Calculated properties

Calculations on PdAuIn (space group Imma) (on the lattice of NiAuIn) with PBEsol yield a calculated band-gap energy of 0.00 eV. Calculations on Sn2Mg6Si (space group Immm, orthorhombic) (T = 300 K) with r2SCAN yield a single-grain lattice thermal conductivity κl (a axis, 100 nm grain) of 3.4 W m-1 K-1, a grain-interior phonon thermal conductivity parallel to b at 100 nm grain size of 3.0 W m-1 K-1 and a c-axis lattice thermal conductivity of a single 100 nm grain of 2.6 W m-1 K-1. Calculations on NbRbCsF6 (space group P-31c, trigonal) with r2SCAN yield an EFG Vzz (F) of 4.53 ×10²¹ V/m² and an asymmetry parameter η of the F EFG tensor of 0.52. With PBEsol, we obtain for Au6LiAg (space group Cmmm) (remark: without LO-TO splitting) a top zone-centre optical mode of 291 cm-1. With r2SCAN, we obtain for PuCa2Na3O6 (space group C2/m, monoclinic) a volume per atom of 13.7 Å³ per atom. Calculations on Am2MnCuO6 (space group P21/c, monoclinic) with r²SCAN+U yield a Js of 1.42 T and a spin polarization of the density of states at the Fermi level of 100 %. Calculations on D019 AlTi3 (-2.4% (10-10) biaxial strain) with r²SCAN+D3(BJ)-ATM yield an elastic strain energy of 14.02 meV atom⁻¹ and a mean in-plane stress σ∥ (positive = tensile) of -5.902 GPa. Calculations on RhSc6N4 (space group I4/mmm, tetragonal) with phonons alone in r²SCAN, at 300 K yield an electron λ_mfp (300 K, r2SCAN) of 17.9 nm.